Computed values

[r²SCAN] Ti4RuGe (P21/m): volume of the unit cell (Z = 2) = 192.1 Å³
[GGA-PBEsol] Zr3B4 (Immm): volume of the unit cell (Z = 2) = 165.7 Å³
[GGA-PBEsol] B3 beryllium sulphide: volume of the unit cell (Z = 4) = 113.2 Å³
[r²SCAN+rVV10] Bi2Po3 (R-3m): volume of the unit cell (hexagonal axes, Z = 3) = 552.0 Å³
[r²SCAN+rVV10] Ba5As2OS (Cmc21): volume of the unit cell (Z = 4) = 1168 Å³, volume per atom = 32.44 Å³
[r²SCAN] CoPdGe4 (R-3m): volume of the unit cell (hexagonal axes) = 293.2 Å³, number of formula units Z = 3
[r²SCAN+rVV10] WSe2F2 (Cmcm) (remark: doubtful: two programs disagree under rev-vdW-DF2): volume of the unit cell = 454.6 Å³, number of atoms in the cell = 20
[r²SCAN] LiAlSe2O8 (C2/m): volume of the unit cell (Z = 2) = 277.6 Å³, volume per atom = 11.56 Å³
[r²SCAN] SrMg2Si2 (P-3m1): volume of the unit cell = 130.7 Å³, number of atoms in the cell = 5
[PET-MAD-S 1.6 (machine-learned potential)] ScAg5 (F-43m): volume of the unit cell (24 atoms) = 450.7 Å³
[vdW-DF3-opt2] HoIr (Pm-3m): volume of the unit cell = 38.62 Å³, number of atoms in the cell = 2
[MACE-MPA-0 (machine-learned potential)] Na7LiB4O10 (P1): volume of the unit cell = 256.9 Å³, number of formula units Z = 1
[r²SCAN] Ti4CrIn3 (P4/mmm): volume of the unit cell = 142.2 Å³, number of formula units Z = 1
[MACE-MPA-0 (machine-learned potential)] LaCo (Cmcm): volume of the unit cell (8 atoms) = 179.5 Å³
[r²SCAN] Cs2CoO3 (C2/m): volume of the unit cell = 524.6 Å³, number of atoms in the cell = 24
[MS2] gallium(III) phosphide: volume of the unit cell = 161.3 Å³, number of atoms in the cell = 8
[PET-MAD-S 1.6 (machine-learned potential)] ferroelectric LiTaO3 (R3c): volume of the unit cell (hexagonal axes, Z = 6) = 314.2 Å³
[rev-vdW-DF2] matlockite-type bismuthyl bromide: volume of the unit cell = 127.1 Å³, number of atoms in the cell = 6, volume per atom = 21.19 Å³
[rMS-RPBEl] Al2CS (I-42d): volume of the unit cell = 248.2 Å³, number of atoms in the cell = 16, volume per atom = 15.51 Å³
[HISS] NbW3 (Immm): volume of the unit cell (Z = 2) = 129.1 Å³
[PBEsol0] Zn3SnHg2S6 (P1): volume of the unit cell (12 atoms) = 273.9 Å³, volume per atom = 22.83 Å³
[MACE-MPA-0 (machine-learned potential)] IrCoGeO6 (P-31m): volume of the unit cell (18 atoms) = 180.6 Å³
[r²SCAN+rVV10] Nb3TeI6Br (P3m1): volume of the unit cell = 347.8 Å³, number of atoms in the cell = 11
[HSE06] SrZnPF (P4/nmm): volume of the unit cell (8 atoms) = 147.0 Å³